{"formula": "cubic MnCsCl3", "xc": "r²SCAN+U", "total magnetization [μB per formula unit]": 0.00}
{"formula": "LiCrBr4", "sg": "P2/m", "xc": "TASK", "remark": "other calculations of this phase find no net moment", "net moment [μB/formula unit]": 3.0}
{"formula": "Pt2Ti2VS10", "sg": "P-3m1", "xc": "rev-vdW-DF2", "remark": "another spin order may be lower", "magnetic moment per formula unit [μB]": 1.01}
{"formula": "Cs2Cu2Cl3I3", "sg": "Cm", "xc": "HSEsol", "remark": "another spin order may be lower", "magnetic moment per formula unit [μB]": 2.00}
{"formula": "CsMoReO7", "sg": "R3", "xc": "r²SCAN", "total magnetic moment per formula unit [μB]": 0.00}
{"formula": "Cd4BaAs3", "sg": "R-3m", "xc": "r²SCAN", "magnetic moment per formula unit [μB]": 0.00}
{"formula": "Ga2Mn7O6", "sg": "C2/m", "xc": "vdW-DF-C09", "remark": "another spin order may be lower", "net magnetic moment [μB per formula unit]": 25.09}
{"formula": "Mn7SiO12", "sg": "I41/acd", "xc": "rVV10", "magnetic moment [μB per formula unit]": 0.00}
{"formula": "CuLaF6", "sg": "R-3m", "xc": "HSE06", "remark": "other calculations of this phase find no net moment", "magnetic moment [μB/formula unit]": 2.0}
{"formula": "K2NiMnO4", "sg": "I-4", "xc": "r²SCAN", "total magnetic moment [μB/formula unit]": 1.00}
{"formula": "CaNb6Sn6", "sg": "P6/mmm", "xc": "r²SCAN+rVV10", "net moment [μB/formula unit]": 0.00}
{"formula": "Sc6SbSe5", "sg": "C2/m", "xc": "r²SCAN", "net moment per formula unit [μB]": 0.00}
{"formula": "CoCs2O3", "sg": "P-6m2", "xc": "r²SCAN+U", "total magnetic moment per formula unit [μB]": 0.00}
{"formula": "RbCdS3C3N3", "sg": "P21/c", "xc": "HSE06", "magnetic moment per formula unit [μB]": 0.00}
{"formula": "NiZnO2", "sg": "R-3m", "xc": "HSE06", "total magnetization [μB per formula unit]": 0.00}
{"formula": "Cd2EuP2", "sg": "P-3m1", "xc": "B3LYP", "magnetic moment per formula unit [μB]": 7.0}